First-principles data

compound	functional	remark	result
orthorhombic Cu₃Sn(001) grown on rock-salt MgO(100)	r2SCAN+rVV10	this method failed a lab check: work of separation	work of separation W_sep 0.497 J/m2
V-terminated V₂AlC(0001) (211 MAX type) covered by Sr(001)	r2SCAN+rVV10	-	work of separation W_sep 1.87 J/m2; work of adhesion (limited to the metal's work of cohesion) 0.837 J/m2; Young–Dupré contact angle 0 degrees; vertical distance across the interface 2.86 Å
F-43m ScNiSb(110) on F-43m ZnTe(110)	r2SCAN+rVV10	-	work of separation W_sep 1.71 J/m2; minimum interfacial distance 2.60 Å; dipole potential step across the interface 0.00 eV
R-3m Sb(0001) on I4/mmm TiAl3(001)	r2SCAN+rVV10	-	work of separation W_sep 1.67 J/m2; minimum interfacial distance 2.73 Å; contact potential V_c 0.05 eV
orthorhombic Ag₃Sn(100) grown on bcc Mo(110)	r2SCAN+rVV10	-	work of separation W_sep 3.15 J/m2; minimum interfacial distance 2.82 Å; contact potential V_c -0.12 eV
P-3m1 Li2CeP2(0001) on Fm-3m MgO(100)	r2SCAN+rVV10	-	work of separation W_sep 0.528 J/m2; minimum interfacial distance 2.03 Å; dipole potential step across the interface 0.133 eV
C2/m Hf2Te(001) on P-3m1 PtSe2(0001)	r2SCAN+rVV10	-	work of separation W_sep 0.808 J/m2; minimum interfacial distance 2.68 Å; contact potential V_c -1.52 eV
rhombohedral MnTiO₃(101̄4) grown on rhombohedral BaSnF₆(011̄2)	r2SCAN+rVV10	-	work of separation W_sep 1.15 J/m2; minimum interfacial distance 2.02 Å; dipole potential step across the interface -0.340 eV
tetragonal ZnSnP₂(100) grown on zinc-blende BeTe(100), fit 2	r2SCAN+rVV10	-	ideal work of separation 1.85 J/m2; minimum distance across the interface 2.18 Å; potential energy step across the interfacial dipole layer -0.87 eV
R-3m Sb(0001) on P63mc MoN(11-20)	r2SCAN+rVV10	-	work of separation W_sep 1.44 J/m2; minimum interfacial distance 2.76 Å; contact potential V_c 0.0841 eV
hexagonal MoS₂(0001) grown on hexagonal BN(0001)	r2SCAN+rVV10	-	work of separation W_sep 0.341 J/m2; minimum interfacial distance 3.38 Å; dipole potential step across the interface 0.241 eV
Ba(110) on TeO2(100) (paratellurite structure)	r2SCAN+rVV10	the interface didn't stay intact; this method failed its lab check	work of separation W_sep 6.15 J/m2; work of adhesion (limited to the metal's work of cohesion) 0.80 J/m2; Young–Dupré contact angle 0 degrees
cubic LaSe(100) grown on α-Cr₂O₃(101̄1)	r2SCAN+rVV10	this method failed a lab check: work of separation	work of separation W_sep 2.69 J/m2
IrSi(010) (MnP type) covered by Pb(111)	r2SCAN+rVV10	-	work of separation W_sep 1.80 J/m2; work of adhesion (limited to the metal's work of cohesion) 0.93 J/m2; Young–Dupré contact angle 0 degrees; vertical distance across the interface 2.30 Å
hexagonal TaSi₂(101̄0) grown on tetragonal Nb₄O₅(100), fit 2	r2SCAN+rVV10	-	work of separation W_sep 3.49 J/m2; minimum interfacial distance 1.71 Å; contact potential V_c -0.414 eV
trigonal MgCl₂(0001) grown on cubic GaAs(110)	r2SCAN+rVV10	-	work of separation W_sep 0.155 J/m2; minimum interfacial distance 3.49 Å; dipole potential step across the interface -0.0523 eV
rhombohedral NaTmS₂(101̄4) grown on orthorhombic Ag₂SeO₄(011)	r2SCAN+rVV10	-	work of separation W_sep 0.95 J/m2; minimum interfacial distance 2.20 Å; dipole potential step across the interface -0.41 eV
orthorhombic Au₂O₃(010) grown on orthorhombic Gd₃GaO₆(110)	r2SCAN+rVV10	-	work of separation W_sep 1.97 J/m2; minimum interfacial distance 1.98 Å; dipole potential step across the interface 1.64 eV
cubic PbS(110) grown on tetragonal CuAlSe₂(101)	r2SCAN+rVV10	-	work of separation W_sep 0.771 J/m2; minimum interfacial distance 2.25 Å; dipole potential step across the interface -1.28 eV
Ti-terminated Ti₂AlC(0001) (211 MAX type) covered by Co(0001)	r2SCAN+rVV10	this method failed its lab check	work of separation W_sep 4.45 J/m2; work of adhesion (limited to the metal's work of cohesion) 4.45 J/m2; Young–Dupré contact angle 42 degrees
rhombohedral RbLaSe₂(0001) grown on chalcopyrite-type CuPN₂(100)	r2SCAN+rVV10	-	work of separation W_sep 0.534 J/m2; minimum interfacial distance 2.96 Å; dipole potential step across the interface -3.02 eV
rhombohedral Ni₃S₂(101̄1) grown on stannite Cu₂CdSnTe₄(001)	r2SCAN+rVV10	this method failed a lab check: work of separation	work of separation W_sep 0.67 J/m2
I-4 ZnIn2Se4(100) on Pm-3m KZnF3(100)	r2SCAN+rVV10	-	work of separation W_sep 0.252 J/m2; minimum interfacial distance 2.65 Å; dipole potential step across the interface -0.922 eV
monoclinic HfZrO₄(102̄) [ferroelectric hafnia (210)] grown on olivine-type Ca₂GeO₄(010)	r2SCAN+rVV10	-	work of separation W_sep 2.20 J/m2; minimum interfacial distance 2.02 Å; dipole potential step across the interface 0.900 eV